DFT results

| Formula | Space group | Case | Functional | Remark | Magnetic moment per atom [μ_B/atom] | experimental value |
|---|---|---|---|---|---|---|
| cubic Ba2FeNbO6 | Fm-3m | - | r²SCAN | - | 0.00 | - |
| tetragonal AgSeF5 | P4 | - | rev-vdW-DF2 | - | 0.00 | - |
| NiAs-type PtSn | P6_3/mmc | - | r²SCAN | - | 0.00 | - |
| elpasolite K2NaAlF6 | - | - | r²SCAN | - | 0.00 | - |
| tetragonal Ba3SiO2 | P-42m | - | r²SCAN | - | 0.00 | - |
| rhombohedral NiCoAc2O6 | R-3 | - | r2SCAN+U | - | 0.30 | - |
| cubic ScMgIr2 | Fm-3m | - | r²SCAN | - | 0.00 | - |
| hexagonal CoRh | P-6m2 | - | r²SCAN | - | 1.37 | - |
| monoclinic BiTaO4 | C2/c | - | vdW-DF-cx | - | 0.00 | - |
| cubic Ca2Pt | Fm-3m | - | GGA-PBE | - | 0.00 | - |
| orthorhombic ScMoAs | Pnma | - | r²SCAN | - | 0.00 | - |
| Hg2W2TeSe3 | P3m1 | - | r2SCAN+rVV10 | - | 0.00 | - |
| tetragonal Cs9GdTe8 | I-4 | - | GGA-PBE | - | 0.39 | - |
| tetragonal SrEuCl2F2 | P4mm | - | r²SCAN | the magnetic order is undecided | 1.17 | - |
| tetragonal LuNiZnIn4 | P4/mmm | - | GGA-PBEsol | - | 0.00 | - |
| cubic KMgBS3 | P2_13 | - | r²SCAN | - | 0.00 | - |
| zinc-blende BP | F-43m | - | HSE | - | 0.00 | - |
| tetragonal CaBeC | P4_2/mmc | - | r2SCAN+rVV10 | - | 0.00 | - |
| cubic Fe5ZnO8 | F-43m | ε_[110] = +1.2%, uniaxial | GGA-PBE | - | 1.00 | unstrained Zn0.5Fe2.5O4 (alloy, spinel, Fd-3m): saturation moment per atom 0.829 μB |
| Cs2Ni(PO4)(OH) | P21/m | - | r²SCAN | the magnetic order is undecided | 0.20 | - |
| hexagonal KBeAs | P6_3/mmc | - | GGA-PBE | - | 0.00 | - |
| Zr5GaSn3 | P63/mcm | - | r²SCAN | - | 0.00 | - |
| trigonal BaSi2 | P-3m1 | - | r²SCAN | - | 0.00 | - |
| tetragonal Tl2ZnCrF6 | P4/mmm | - | r2SCAN+U | - | 0.00 | - |